Computed values

Calculations on RbGeSbBr6 (P312) with optB88-vdW (remark: doubtful: it relaxed to a cell whose proportions differ from the given one's by over 8%) yield a unit cell volume (9 atoms) of 336.3 Å³.
With r²SCAN, we obtain for vacancy-ordered double perovskite Cl$_{6}$Cs$_{2}$Sn a volume of the conventional unit cell (36 atoms) of 1152 Å³ and a volume per atom of 32.00 Å³.